Computed values

ZnCo$_4$La$_2$Ge$_3$ (P-4m2)
functional: MACE-MPA-0 (machine-learned potential)
unit cell volume (Z = 1): 169.5 Å³
volume per atom: 16.95 Å³

Zr$_3$SiO$_8$ (R-3m)
functional: rigid-ion Morse (force field)
unit cell volume (hexagonal axes): 386.6 Å³
number of atoms in the cell: 36
volume per atom: 10.74 Å³

ZrTiPt10 (C2/m)
functional: SevenNet-l3i5 (machine-learned potential)
unit cell volume (24 atoms): 382.3 Å³

Al$_2$Co$_3$Zr (P4/mmm)
functional: HSE06 hybrid DFT
unit cell volume: 75.66 Å³
number of formula units Z: 1
volume per atom: 12.61 Å³

Ta$_2$Nb (P-3m1)
functional: revPBE
unit cell volume: 57.27 Å³
number of formula units Z: 1
volume per atom: 19.09 Å³

Lu$_2$SbBi (R-3m)
functional: PET-OMat-S (machine-learned potential)
unit cell volume (hexagonal axes, 12 atoms): 352.2 Å³

AlCr$_2$LuO$_6$ (R3)
functional: DFT (PBEsol)
unit cell volume (hexagonal axes): 303.9 Å³
number of atoms in the cell: 30
volume per atom: 10.13 Å³

Ga$_9$Zn$_2$Li$_3$ (Immm)
functional: r2SCAN meta-GGA
unit cell volume (Z = 2): 476.6 Å³

Pt (Im-3m)
functional: SevenNet-l3i5 (machine-learned potential)
unit cell volume (2 atoms): 31.88 Å³

Ag
functional: revPBE
unit cell volume (4 atoms): 74.95 Å³

GaIn$_3$PSb$_3$ (Cm)
functional: SevenNet-l3i5 (machine-learned potential)
unit cell volume: 512.6 Å³
number of formula units Z: 2
volume per atom: 32.04 Å³

Mn4Ru2TlTe2 (I4/mmm)
functional: r2SCAN meta-GGA
unit cell volume (Z = 2): 367.7 Å³

LiMo$_2$O$_9$As (Pmmn)
functional: r2SCAN meta-GGA
unit cell volume (26 atoms): 368.4 Å³

D022 Al$_3$V
functional: MACE-MPA-0 (machine-learned potential)
unit cell volume (Z = 2): 113.8 Å³
volume per atom: 14.23 Å³

GaInBAs$_3$ (Imm2)
functional: DFT (PBEsol)
unit cell volume (12 atoms): 252.0 Å³

Ru (Cmcm)
functional: optB86b-vdW
unit cell volume (4 atoms): 53.95 Å³